First-principles data

Al3Ba in contact with a-Al2O3
functional: r2SCAN with HSE06 band edges
remark: a learned potential made the glass; doubtful
hole barrier: 5.054 eV